Calculated properties

1. rhombohedral ordered Sc0.8Al0.2N in R-3m, rhombohedral: PET-OMAD-S (machine-learned potential) unit cell volume (hexagonal axes, 30 atoms) 316.8 Å³
2. δ-TiN: SevenNet-0 (machine-learned potential) conventional cell volume 76.93 Å³, number of atoms in the cell 8, volume per atom 9.617 Å³
3. monoclinic YSc2InN4 in C2/m, monoclinic: PBEsol unit cell volume 197.1 Å³, number of formula units Z 2
4. orthorhombic KMnUS3 in Cmcm, orthorhombic: r2SCAN volume of the unit cell (24 atoms) 610.3 Å³